DFT results

crystal	space group	theory	result
Cu4ZrIn	F-43m, cubic	r²SCAN	cell volume (24 atoms) 349.2 Å³; volume per atom 14.55 Å³
Ni5CeGe3	Cmcm, orthorhombic	r²SCAN	unit cell volume 528.1 Å³; number of formula units Z 4; volume per atom 14.67 Å³
BiSn2Ga2Zn2Sb5	C2, monoclinic	PET-OMat-S (machine-learned potential)	cell volume (Z = 2) 780.4 Å³
rock salt BaTe	Fm-3m, cubic	MACE-MPA-0+D3(BJ) (machine-learned potential)	cell volume (Z = 4) 341.9 Å³